Calculated properties

Compound & Symmetry & Method & Convex hull distance ΔE$_{hull}$ [meV/atom] & N(E$_{F}$) [per eV per atom] & Unenhanced Sommerfeld coefficient γ [mJ/(mol K²)] & Crystal density [g/cm3] & E$_{form}$ (SOC) [eV/atom] \\
\hline
Ca$_{2}$NiOsO$_{6}$ & P2$_{1}$/c, No. 14 & r²SCAN+U & 0.0 & 0.24 & 5.7 & 6.22 & -2.180 \\